Calculated properties

Q: What does r2SCAN+rVV10 give for FeVTe3 [P21/m]?
A: The nearest neighbours (Fe–Te) is 2.50 Å and the nearest neighbours (V–Te) is 2.71 Å.

Q: What does r2SCAN give for monoclinic Au5Zn2Ga2 [C2/m]?
A: The nearest neighbours (Au–Zn) is 2.57 Å and the nearest neighbours (Au–Ga) is 2.58 Å.

Q: What does r2SCAN+U give for triclinic manganese sulphate (MnSO4) [P-1]?
A: The nearest neighbours (S–O) is 1.46 Å and the nearest neighbours (Mn–O) is 2.00 Å.

Task: estimate the r2SCAN result for BaGa4O7 [C2/c].
Answer: nearest neighbours (Ga–O) 1.80 Å and nearest neighbours (Ba–O) 2.68 Å

Task: estimate the r2SCAN result for orthorhombic Ti3FeNi2 [Cmmm].
Answer: nearest neighbours (Ti–Fe) 2.55 Å and nearest neighbours (Ti–Ni) 2.57 Å

Q: What does r2SCAN+rVV10 give for monoclinic C5H3N3OS [C2/c]?
A: The nearest neighbours (C–H) is 1.08 Å, the nearest neighbours (N–N) is 1.12 Å, the nearest neighbours (C–O) is 1.22 Å, the nearest neighbours (C–C) is 1.38 Å and the nearest neighbours (C–S) is 1.70 Å.

Task: estimate the r2SCAN+rVV10 result for monoclinic Na3La2PaSe6 [C2/m].
Answer: nearest neighbours (Pa–Se) 2.92 Å, nearest neighbours (Na–Se) 3.00 Å and nearest neighbours (La–Se) 3.01 Å

Q: What does r2SCAN give for cubic TaFe4Sn [F-43m]?
A: The nearest neighbours (Fe–Fe) is 2.45 Å, the nearest neighbours (Fe–Sn) is 2.88 Å and the nearest neighbours (Ta–Fe) is 2.88 Å.

Q: What does r2SCAN+rVV10 give for orthorhombic Y3AlSe6 [Cmc21]?
A: The nearest neighbours (Al–Se) is 2.38 Å and the nearest neighbours (Y–Se) is 2.79 Å.

Task: estimate the r2SCAN+U result for triclinic LiCe3(PO4)4 [P1].
Answer: nearest neighbours (P–O) 1.51 Å, nearest neighbours (Li–O) 2.03 Å and nearest neighbours (Ce–O) 2.25 Å

Task: estimate the r2SCAN result for monoclinic InIrO4 [P21/c].
Answer: nearest neighbours (Ir–O) 1.94 Å and nearest neighbours (In–O) 2.11 Å

Q: What does r2SCAN+U+rVV10 give for K2MnI2Br4 [C2/m]?
A: The nearest neighbours (Mn–Br) is 2.49 Å, the nearest neighbours (Mn–I) is 2.76 Å and the nearest neighbours (K–Br) is 3.37 Å.